Computed values

Y2MnSi2 [Ibam] by r²SCAN → unit cell volume (20 atoms) 447.6 Å³, volume per atom 22.38 Å³
4H-SiC by r²SCAN → cell volume V 82.59 Å³, number of atoms in the cell 8
ScCo2Al [Pm-3m] by MACE-MPA-0 (machine-learned potential) → unit cell volume (16 atoms) 214.7 Å³
NbV5CoRh [Pmm2] by r²SCAN → cell volume V (8 atoms) 108.2 Å³, volume per atom 13.52 Å³
BiSbTe2 [No. 156] by MACE-MPA-0+D3(BJ) (machine-learned potential) → conventional cell volume 398.8 Å³, number of formula units Z 3
Be3(SO4)2Cl2 [No. 122] by HSE → cell volume V (120 atoms) 2386 Å³, volume per atom 19.88 Å³
In3P2Sb [No. 139] by r2SCAN+SOC → conventional cell volume 280.7 Å³, number of formula units Z 2
Tb6C3Se2 [No. 12] by r²SCAN → unit cell volume 476.3 Å³, number of formula units Z 2
K2TiF6 [Fm-3m] by PBE0 → conventional cell volume (Z = 4) 600.5 Å³, volume per atom 16.68 Å³
W2VReTe8 [No. 44] by r2SCAN+rVV10 → unit cell volume (Z = 2) 613.9 Å³
V3Mo2Ru [P4/mmm] by TPSS → volume of the conventional unit cell (Z = 1) 83.91 Å³, volume per atom 13.98 Å³
AgSbTe2 [No. 123] by r2SCAN+rVV10 → unit cell volume (4 atoms) 110.8 Å³
GeSi9 [No. 8] by Tersoff (force field) → unit cell volume 405.4 Å³, number of formula units Z 2
BeC2 [No. 136] by rev-vdW-DF2 → unit-cell volume (6 atoms) 57.06 Å³
TiSn2O6 [P312] by MACE-MPA-0 (machine-learned potential) → cell volume 105.6 Å³, number of atoms in the cell 9
In2Al2S5O [No. 5] by r2SCAN+D3(BJ) → volume of the unit cell 354.0 Å³, number of atoms in the cell 20